At the DFT-r2SCAN level, Fe7Co (C2/m) shows a local magnetic moment on Co of 1.93 μB.

According to DFT-r2SCAN, Sc6MgIn (P4/mmm) has a local magnetic moment on In of -0.06 μB.

According to r2SCAN+U, BiNiTeO6 (P-31c) has a local magnetic moment on Bi of -0.04 μB, a local magnetic moment on Ni of 1.37 μB and a local magnetic moment on O of -0.06 μB.

At the DFT-r2SCAN level, Fe2PtGe (P4/mmm) shows a local magnetic moment on Fe of 2.98 μB, a local magnetic moment on Pt of 0.12 μB and a local magnetic moment on Ge of -0.08 μB.